- Be₂H₃BO₅ (P1, no. 1), V_Be⁰ (site 1 of 2), 33-atom cell, from the pure elements: SevenNet-l3i5+D3(BJ) (machine-learned potential) formation energy 9.24 eV